Simulation summary

Li2Ga7 in R3m, temperature: 300 by Boltzmann equation in r²SCAN → average κL (r2SCAN, 300 K) 1.33 W/mK, lattice thermal conductivity along the least conductive direction at 300 K (BTE, r2SCAN) 1.29 W/mK, lattice thermal conductivity anisotropy ratio κ_max/κ_min at 300 K (BTE, r2SCAN) 1.04, mean fractional phonon linewidth at T = 300 K from r²SCAN Boltzmann transport calculations 5.28 %, off-diagonal fraction κOD/κL at 300 K (BTE, r2SCAN) 20.83 %
BeSiAs2 in Pmc21, temperature: 300 by Boltzmann equation in r²SCAN → average κL (r2SCAN, 300 K) 110.5 W/mK, lattice thermal conductivity along the least conductive direction at 300 K (BTE, r2SCAN) 94.96 W/mK, lattice thermal conductivity anisotropy ratio κ_max/κ_min at 300 K (BTE, r2SCAN) 1.45, mean fractional phonon linewidth at T = 300 K from r²SCAN Boltzmann transport calculations 0.25 %, off-diagonal fraction κOD/κL at 300 K (BTE, r2SCAN) 0.03 %